Computed values

Q: What does r²SCAN+rVV10 give for HfZrSeS5 (space group Pm)?
A: The phonon contribution to the entropy (T = 50 K) is 20.0 J/(mol K), the phonon contribution to the entropy (T = 100 K) is 68.0 J/(mol K), the phonon contribution to the entropy (T = 200 K) is 159.2 J/(mol K), the phonon contribution to the entropy (T = 298 K) is 227.2 J/(mol K), the phonon contribution to the entropy (T = 600 K) is 358.4 J/(mol K) and the phonon contribution to the entropy (T = 1000 K) is 458.4 J/(mol K).

Task: estimate the GGA-PBEsol result for ordered W₀.₇₅Mo₀.₂₅ (space group Pm3̄n).
Answer: lowest zone-center optical phonon frequency (negative if imaginary) 98.68 1/cm, direction-averaged CLTE at 300 K 4.402 ppm/K, average Grüneisen parameter at 300 K 1.636, C_p at 300 K 24.04 J/(mol K) and S(298.15 K) 32.99 J/(mol K)

Task: estimate the r²SCAN result for Th₂Ni₁₇ (space group P6₃/mmc).
Answer: energy above the convex hull 20 meV per atom, atomization energy per atom 5.00 eV/atom, DOS at E_F 1.11 per eV per atom, band-structure Sommerfeld coefficient γ_band 49.6 mJ/(mol K²), density 10.2 g/cc and E_form (SOC) -0.217 eV/atom

Task: estimate the PBEsol+DMFT result for Pd₃In (space group Pm3̄m).
Answer: Sommerfeld coefficient γ 4.728 mJ/(mol K²)

Q: What does r²SCAN give for Y₈Se (space group P6̄2m)?
A: The energy above the convex hull is 43 meV per atom, the atomization energy per atom is 4.35 eV/atom, the DOS at E_F is 0.76 per eV per atom, the band-structure Sommerfeld coefficient γ_band is 16.11 mJ/(mol K²) and the density is 4.71 g/cc.

Q: What does r²SCAN+U give for Ba₂MgFeO₆ (space group Fm3̄m)?
A: The energy above the convex hull is 100 meV per atom, the DOS at E_F is 0.45 per eV per atom, the band-structure Sommerfeld coefficient γ_band is 10.6 mJ/(mol K²) and the density is 5.90 g/cc.

Task: estimate the r²SCAN result for Na₂MnScS₄ (space group P2/m).
Answer: energy above the convex hull 33 meV per atom, atomization energy per atom 4.20 eV/atom, DOS at E_F 0.18 per eV per atom, band-structure Sommerfeld coefficient γ_band 3.36 mJ/(mol K²) and density 2.95 g/cc

Task: estimate the r²SCAN result for Ti₂GaSb₃ (space group P4̄m2).
Answer: energy above the convex hull 40 meV per atom, atomization energy per atom 3.72 eV/atom, DOS at E_F 0.42 per eV per atom, band-structure Sommerfeld coefficient γ_band 5.88 mJ/(mol K²), density 7.24 g/cc and E_form (SOC) -0.415 eV/atom

Task: estimate the PBEsol+DMFT result for ScTiP₂ (space group R3̄m) (P = 20 GPa).
Answer: Sommerfeld coefficient γ 4.904 mJ/(mol K²)

Q: What does r²SCAN give for ErCu2Ge2 (space group I4/mmm)?
A: The phonon contribution to the entropy (T = 50 K) is 21.5 J/(mol K), the phonon contribution to the entropy (T = 100 K) is 66.0 J/(mol K), the phonon contribution to the entropy (T = 200 K) is 135.5 J/(mol K), the phonon contribution to the entropy (T = 298 K) is 181.5 J/(mol K), the phonon contribution to the entropy (T = 600 K) is 266.0 J/(mol K) and the phonon contribution to the entropy (T = 1000 K) is 329.5 J/(mol K).

Task: estimate the r²SCAN result for Sr₂CuZn₅ (space group Cmcm).
Answer: energy above the convex hull 62 meV per atom, atomization energy per atom 2.03 eV/atom, DOS at E_F 0.48 per eV per atom, band-structure Sommerfeld coefficient γ_band 9.04 mJ/(mol K²) and density 5.56 g/cc

Q: What does PBEsol+DMFT give for RuNi₃Cu₄ (space group P4̄m2)?
A: The Sommerfeld coefficient γ is 41.904 mJ/(mol K²).

Task: estimate the r²SCAN result for SrMgAu₂Si (space group I4̄m2).
Answer: energy above the convex hull 99 meV per atom, atomization energy per atom 3.58 eV/atom, DOS at E_F 0.41 per eV per atom, band-structure Sommerfeld coefficient γ_band 4.85 mJ/(mol K²), density 8.19 g/cc and E_form (SOC) -0.602 eV/atom

Task: estimate the r²SCAN, harmonic, at constant volume result for brannerite-type zinc metavanadate (ZnV2O6) (space group C2/m).
Answer: harmonic heat capacity C_V at 298 K (r2SCAN) 163.8 J/(mol K)

Q: What does PBEsol+DMFT give for ZrNi₆Si₄ (space group P6̄m2)?
A: The Sommerfeld coefficient γ is 23.96 mJ/(mol K²).

Q: What does r²SCAN give for Ti₅Ga₆ (space group Immm)?
A: The energy above the convex hull is 96 meV per atom, the atomization energy per atom is 4.10 eV/atom, the DOS at E_F is 0.50 per eV per atom, the band-structure Sommerfeld coefficient γ_band is 13.0 mJ/(mol K²) and the density is 6.20 g/cc.